We ran r²SCAN+rVV10 on Au2Fr2P2Se6 (C2/m, monoclinic) and found that its principal component of the electric field gradient at the francium site is 11.3 ×10²¹ V/m², its electric field gradient asymmetry η at the francium nucleus is 0.29, its principal component of the electric field gradient at the phosphorus site is -1.63 ×10²¹ V/m² and its electric field gradient asymmetry η at the phosphorus nucleus is 0.31.
When CaO5SiTi (C2/c, monoclinic) is calculated with r2SCAN, the electron effective mass in a direction tilted 4 degrees from the c axis is 0.77 m_e, the effective electron mass at 4° to the a* axis is 8.1 m_e and the me*[010] is 8.5 m_e.
We ran r2SCAN on O4Pt3 (Pm-3n, cubic) and found that its DOS at the Fermi level (SOC included) is 0.67 per eV per atom and its E_coh (SOC) is 4.42 eV/atom.
When C16H24N6O6S2 (P-1) is calculated with HSE06, the calculated E_gap is 5.04 eV.
We ran r²SCAN with HSE06 band edges on a native O interstitial in Ba5O15Ta4 (P-3m1, trigonal) (defect formation energy minimized over growth conditions) and found that its formation energy with the Fermi level at midgap is 2.62 eV.
When AgInSe4Sn (I-4, tetragonal) is calculated with r²SCAN+rVV10, the shear modulus μ is 15 GPa and the E is 40 GPa.
When As2CaCs2Mg (P-4m2, tetragonal) is calculated with r²SCAN+rVV10, the calculated minimum direct band gap is 1.77 eV.
We ran r2SCAN on ordered Cs0.25Li0.75Cl (Cmcm, orthorhombic) and found that its VB1–VB2 splitting is 0.00 eV.
When F5Sb (C2/c, monoclinic) is calculated with r²SCAN+rVV10, the one-dimensional rms displacement of Sb atoms at 0 K is 0.038 Å and the one-dimensional rms displacement of F atoms at 0 K is 0.069 Å.
When a random mixed crystal of Mg1.25Zn0.75PN3 (Cmc21, orthorhombic) is calculated with HSE06, the calculated band gap including spin-orbit coupling is 4.66 eV, the smallest vertical energy gap at the Brillouin-zone points calculated is 5.65 eV and the calculated bowing parameter b of the energy gap is 0.46 eV.
We ran r²SCAN+rVV10 on the hexagonal SrAg5(0001)/tetragonal Ba2SnO4(001) interface (remark: this method failed a lab check: work of separation) and found that its work of separation per unit area is 0.61 J/m².
We ran r²SCAN's bands fitted to HSE06's (with spin-orbit coupling) on Ba3O6Sc2 (I4/mmm, tetragonal) and found that its band gap used in the calculation (HSE06 with spin-orbit coupling) is 3.43 eV.
When Al6Ca4O12Po (I-43m, cubic) is calculated with r2SCAN, the conduction-band density-of-states effective mass is 0.37 m_e, the effective density of states for electrons at room temperature is 5.7e+18 cm^-3, the energy separation between the two lowest conduction bands is 1.77 eV, the effective mass of holes is 12 m_e, the hole DOS mass mdh is 23 m_e and the Nv at room temperature is 2.7e+21 cm^-3.
When Au6Ca5In (Immm, orthorhombic) is calculated with r2SCAN, the real part of the dielectric function at 633 nm is -11 and the Im(ε) at 633 nm is 9.7.
When ordered RuSb1.5As0.5 (Pm, monoclinic) is calculated with r²SCAN + SOC, the spin-splitting energy ΔE (VB) is 0.00 meV, the VB spin-splitting coefficient α is 0.09 eV Å and the energy separation of the spin-split conduction bands is 38 meV.
When ClLaO2Pb (P21/m, monoclinic) is calculated with r2SCAN, the n(La 4f) per atom summed over filled states is 0.2, the centre of gravity of the occupied La 4f states with respect to the top of the valence band is -1.71 eV, the n(O 2p) per atom summed over filled states is 4.8, the centre of gravity of the occupied O 2p states with respect to the top of the valence band is -1.88 eV, the n(Cl 3p) per atom summed over filled states is 5.5 and the centre of gravity of the occupied Cl 3p states with respect to the top of the valence band is -2.69 eV.
We ran r2SCAN on Al3LiSi6 (Pmma, orthorhombic) and found that its average volume per atom is 18.5 Å3/atom.
We ran r²SCAN+rVV10 on the fcc Rh(100)/tetragonal WO3(001) interface and found that its minimum interfacial distance is 2.04 Å and its dipole-induced potential shift at the interface is -1.25 eV.
When Al5Rh2Sr (Immm, orthorhombic) is calculated with r2SCAN, the unscreened free-electron (Drude) plasma energy is 4.99 eV, the minimum unscreened plasma energy over polarizations is 4.20 eV, the first (lowest) plasmon energy is 14.77 eV, the LSPR quality factor −ε′/ε″ (λ = 633 nm) is 0.81, the solar energy absorption of an opaque layer is 35 % and the luminous transmittance T_lum for a 10 nm thin film is 38 %.
When Al4Cu3PdY2 (P-4m2, tetragonal) is calculated with r2SCAN, the bulk modulus B is 104 GPa.
We ran r²SCAN+rVV10 on MgSb2Sn2 (P-3m1, trigonal) and found that its average volume per atom is 28.0 Å3/atom.
We ran r²SCAN+rVV10 on C10H4O2S2 (P21/c, monoclinic) and found that its S quadrupolar coupling magnitude is 25.2 MHz and its highest S NQR frequency is 12.7 MHz.
When a Cu interstitial adjacent to a C atom occupying an O lattice site in baddeleyite-type HfO2 is calculated with r2SCAN (remark: the host may rearrange around C_O–Cu_i(+4); a level of C_O–Cu_i may be missing), the charge-state transition level (4+/0) referenced to the VBM is 1.69 eV.
When Tl2FePd3S6 (P-3m1) is calculated with r2SCAN, the energy above hull (E_hull) is 32 meV atom⁻¹, the energy of cohesion is 3.71 eV/atom, the mass per unit volume is 6.37 g/cm³ and the SOC-corrected formation energy is -0.444 eV/atom.
When FeMgO6Si2 (C2/c, monoclinic) is calculated with r²SCAN+U and HSE06, the ωLO,max is 1138 1/cm.
We ran r²SCAN+U on CrO4Sc (C2221, orthorhombic) and found that its conduction-band density-of-states effective mass is 1.7 m_e, its effective density of states for electrons at room temperature is 5.3e+19 cm^-3, its energy offset of the next same-spin conduction band is 0.48 eV, its separation between Ec↑ and Ec↓ is 1.05 eV, its effective mass of holes is 4.7 m_e and its hole DOS mass mdh is 5.6 m_e.
When CsSeTe2YZn (Cmcm, orthorhombic) is calculated with r²SCAN+rVV10, the conduction-band density-of-states effective mass is 0.64 m_e, the effective density of states for electrons at room temperature is 1.3e+19 cm^-3, the energy separation between the two lowest conduction bands is 0.32 eV, the effective mass of holes is 0.50 m_e, the hole DOS mass mdh is 1.1 m_e and the Nv at room temperature is 3e+19 cm^-3.
We ran HSE06 on InN4PZn2 (Pmn21, orthorhombic) and found that its calculated E_gap is 2.85 eV.
We ran r2SCAN on the (10-10) surface of YbCdSn (P-62m) (19.4 Å film) and found that its average distance from each atom to its closest neighbor is 3.017 Å, its distance between the top and bottom atomic planes of the slab is 18.47 Å and its shortest interatomic distance d_min is 2.894 Å.
We ran SOGGA11 on AuHfNbTi (P4mm, tetragonal) (remark: without LO-TO splitting) and found that its ω_max(Γ) is 226 1/cm.
When Ag5ZnIn (P4/mmm) is calculated with r2SCAN, the λ at the reflectance dip is 410 nm and the R at the reflectance dip is 57 %.
We ran PBE on Ce2O3 (P-3m1, trigonal) and found that its formation energy from the elements is -3.28 eV/atom. In the lab, it shows a formation enthalpy of -1796.2 kJ/mol (298 K).